AgCa (space group Pm-3m, cubic) / HSE12s+SOC / unit cell volume: 53.63 Å³ / number of formula units Z: 1
NiP<sub>2</sub>PdSr (space group I-4m2, tetragonal) / r2SCAN meta-GGA / cell volume (Z = 2): 165.2 Å³
MoTi (space group Pm-3m, cubic) / DFT (PBEsol) / volume of the unit cell: 30.58 Å³ / number of formula units Z: 1 / volume per atom: 15.29 Å³
Hf<sub>2</sub>S<sub>7</sub>SeSn<sub>2</sub> (space group Cm, monoclinic) / r2SCAN meta-GGA / unit-cell volume: 572.4 Å³ / number of atoms in the cell: 24
CVZr (space group C2/m, monoclinic) / HSE06 hybrid DFT / unit-cell volume: 164.6 Å³ / number of atoms in the cell: 12
Tl3In2F7 (space group P312) / optB86b-vdW / conventional cell volume (12 atoms): 253.8 Å³ / volume per atom: 21.15 Å³
Mg3FeO4 (space group C2/m) / r²SCAN+U / cell volume V: 305.9 Å³ / number of formula units Z: 4 / volume per atom: 9.560 Å³
LaPtAuAl2 (space group P4/nmm) / r2SCAN meta-GGA / cell volume (Z = 2): 202.0 Å³ / volume per atom: 20.20 Å³